| Crystal | Symmetry | System | Theory | γ_surf [J/m2] |
|---|---|---|---|---|
| Ba2Sn | #225 | (111) surface plane | r²SCAN | 0.3 |